| Crystal | Method | Remark | Result |
|---|---|---|---|
| orthorhombic KCuO$_2$ (110)/tetragonal CuInS$_2$ (101) junction | r2SCAN+rVV10 with HSE06 band edges | - | valence band offset (KCuO$_2$ relative to CuInS$_2$) -1.64 eV; conduction band offset (KCuO$_2$ relative to CuInS$_2$) 0.113 eV |
| C2/m HgCdO2(11-1) on Fm-3m SrF2(110) | r2SCAN+rVV10 with HSE06 band edges | - | valence band offset (HgCdO$_2$ relative to SrF$_2$) 3.03 eV; conduction band offset (HgCdO$_2$ relative to SrF$_2$) -4.20 eV |
| trirutile MgSb$_2$O$_6$ (100)/cubic ErNiSb (110) junction | r2SCAN+rVV10 with HSE06 band edges | 4f levels left out | valence band offset (MgSb$_2$O$_6$ relative to ErNiSb) -3.03 eV; conduction band offset (MgSb$_2$O$_6$ relative to ErNiSb) -0.15 eV |
| I-42m Ag2BaGeS4(100) on R-3m TlSbTe2(0001) | r2SCAN+rVV10 with HSE06 band edges | - | valence band offset (Ag$_2$BaGeS$_4$ relative to TlSbTe$_2$) -1.11 eV |
| orthorhombic KAs (010)/cubic InP (110) junction | r2SCAN+rVV10 with HSE06 band edges | - | valence band offset (KAs relative to InP) 0.97 eV; conduction band offset (KAs relative to InP) 0.93 eV |
| tetragonal AlInAs$_2$ (112) [zincblende (110)]/tetragonal AlInP$_2$ (100) [zincblende (110)] junction, fit 3 | r2SCAN+rVV10 with dielectric-dependent hybrid r2SCAN band edges | not checked against measurements | valence band offset (AlInAs$_2$ relative to AlInP$_2$) 0.54 eV; conduction band offset (AlInAs$_2$ relative to AlInP$_2$) -0.24 eV |
| Immm Sr2PdO3(001) on F-43m InP(110) | r2SCAN+rVV10 with HSE06 band edges | - | valence band offset (Sr$_2$PdO$_3$ relative to InP) -0.786 eV; conduction band offset (Sr$_2$PdO$_3$ relative to InP) -0.138 eV |
| tetragonal Zn$_3$P$_2$ (100)/tetragonal CuInSe$_2$ (110) junction | r2SCAN+rVV10 with HSE06 band edges | - | valence band offset (Zn$_3$P$_2$ relative to CuInSe$_2$) 0.375 eV; conduction band offset (Zn$_3$P$_2$ relative to CuInSe$_2$) 0.804 eV |
| cubic SrCl$_2$ (111)/tetragonal KInTe$_2$ (100) junction | r2SCAN+rVV10 with HSE06 band edges | - | valence band offset (SrCl$_2$ relative to KInTe$_2$) -2.50 eV; conduction band offset (SrCl$_2$ relative to KInTe$_2$) 2.54 eV |
| tetragonal SrS$_2$ (112)/cubic Ge (100) junction | r2SCAN+rVV10 with HSE06 band edges | - | valence band offset (SrS$_2$ relative to Ge) -1.43 eV; conduction band offset (SrS$_2$ relative to Ge) 0.270 eV |
| C2/c Nb2O5(001) on P-31m CdAs2O6(10-11) | r2SCAN+rVV10 with HSE06 band edges | - | valence band offset (Nb$_2$O$_5$ relative to CdAs$_2$O$_6$) 0.34 eV; conduction band offset (Nb$_2$O$_5$ relative to CdAs$_2$O$_6$) 0.23 eV |
| R3m BaTiO3(11-20) on C2/c ZrMo2O8(001) | r2SCAN+rVV10 with HSE06 band edges | - | valence band offset (BaTiO$_3$ relative to ZrMo$_2$O$_8$) 1.33 eV; conduction band offset (BaTiO$_3$ relative to ZrMo$_2$O$_8$) 0.67 eV |